DFT-r2SCAN run on Ga2Mn3Ho3Si (P-62m) (remark: 4f moments left out) finished: volume scaling exponent of the magnetic moment = 0.54, bulk modulus of elasticity = 78.8 GPa